PET-OMAD-S (machine-learned potential) predicts that Lu2TaNbO8 (Immm, No. 71) has a cell volume of 310.3 Å³, a number of formula units Z of 2 and a volume per atom of 12.93 Å³.

MACE-MPA-0 (machine-learned potential) gives Cu3N (P6322, No. 182) a cell volume of 88.53 Å³ and a number of atoms in the cell of 8.

r2SCAN+rVV10 gives Ba2CuO2Cl (R3m, No. 160) a cell volume (hexagonal axes) of 445.1 Å³ and a number of atoms in the cell of 18.

hybrid DFT (HSE06) predicts that NbCrTi4Si2C8 (Pm, No. 6) has a cell volume of 195.5 Å³, a number of atoms in the cell of 16 and a volume per atom of 12.22 Å³.

DFT (r2SCAN) gives SrRhGe (Pnma, No. 62) a cell volume of 249.0 Å³ and a number of formula units Z of 4.

PET-OMAD-S (machine-learned potential) predicts that BaAlSiH (P3m1, No. 156) has a cell volume (4 atoms) of 81.42 Å³.

DFT-PBE gives AuCuNiSn (Pmm2, No. 25) a cell volume (Z = 2) of 128.2 Å³.

DFT (r2SCAN) predicts that Mg2AlSi (Amm2, No. 38) has a cell volume (8 atoms) of 159.3 Å³.

DFT (r2SCAN) predicts that PdAuAl4 (P4/mmm) has a cell volume of 105.9 Å³ and a number of atoms in the cell of 6.

rev-vdW-DF2 gives HfBr2I2 (Cmmm, No. 65) a cell volume of 349.5 Å³, a number of atoms in the cell of 10 and a volume per atom of 34.95 Å³.

PET-MAD-S 1.6 (machine-learned potential) predicts that In5P2Sb3 (Imm2) has a cell volume of 618.0 Å³, a number of atoms in the cell of 20 and a volume per atom of 30.90 Å³.

DFT (LDA) predicts that H2Mn2O3 (P-3m1, No. 164) (remark: not the ground state) has a cell volume of 58.17 Å³, a number of formula units Z of 1 and a volume per atom of 8.309 Å³.

hybrid DFT (HSE06) predicts that Mg3HfTa6O20 (P2/c, No. 13) has a cell volume (60 atoms) of 685.2 Å³ and a volume per atom of 11.42 Å³.

CHGNet 0.3.0 (machine-learned potential) predicts that In2Te5 (I4/m, No. 87) has a cell volume (14 atoms) of 517.2 Å³.

optPBE-vdW predicts that W2Mo4RuAg (Pmmm) has a cell volume of 127.8 Å³ and a number of atoms in the cell of 8.

DFT (r2SCAN) predicts that CaCuOF (P4/nmm, No. 129) has a cell volume (8 atoms) of 95.60 Å³ and a volume per atom of 11.95 Å³.

optB88-vdW gives rutile GeO2 (P42/mnm, No. 136) a cell volume (Z = 2) of 58.74 Å³.

DFT (r2SCAN) gives YNbN2 (P63/mmc) a cell volume of 97.36 Å³ and a number of atoms in the cell of 8.

DFT (r2SCAN) gives Pb4Si7C (Pm, No. 6) a cell volume (12 atoms) of 283.4 Å³.

AM05 predicts that Ga3AsSb2 (I-4m2) has a cell volume of 326.1 Å³ and a number of formula units Z of 2.

vdW-DF2 gives Gd(NO3)(OH)2 (P21, No. 4) a cell volume of 194.4 Å³, a number of atoms in the cell of 18 and a volume per atom of 10.80 Å³.

WC predicts that NaRhO2 (R-3m, No. 166) has a cell volume (hexagonal axes) of 160.4 Å³ and a number of formula units Z of 3.

MACE-MPA-0 (machine-learned potential) predicts that FePdNiPt (P4/mmm) has a cell volume of 110.2 Å³, a number of formula units Z of 2 and a volume per atom of 13.78 Å³.

DFT-PBEsol gives Pd6CuAu2Zn3 (Cmmm, No. 65) a cell volume (Z = 2) of 343.2 Å³ and a volume per atom of 14.30 Å³.

r2SCAN+U+rVV10 gives ZnMn3O2Cl4 (C2) a cell volume of 706.4 Å³ and a number of atoms in the cell of 40.

PET-OMAD-S (machine-learned potential) predicts that Rh2IrCu3 (Amm2, No. 38) has a cell volume (12 atoms) of 151.8 Å³.

PET-OMat-S (machine-learned potential) predicts that La2NiGa10 (I4/mmm) has a cell volume (26 atoms) of 508.5 Å³.

vdW-DF3-opt2 predicts that In5P4Sb (I-4m2) has a cell volume of 553.5 Å³, a number of formula units Z of 2 and a volume per atom of 27.68 Å³.

DFT (r2SCAN) predicts that In2GaAlP4 (Cm, No. 8) has a cell volume of 365.9 Å³ and a number of formula units Z of 2.

MACE-MPA-0 (machine-learned potential) gives SrPbNb2O6 (Fm-3m, No. 225) a cell volume of 552.7 Å³ and a number of atoms in the cell of 40.

DFT (r2SCAN) predicts that FeCuSb (P4/nmm, No. 129) has a cell volume (Z = 2) of 95.70 Å³.

rVV10 gives In2Bi2S5 (P-3m1, No. 164) a cell volume (Z = 1) of 228.5 Å³.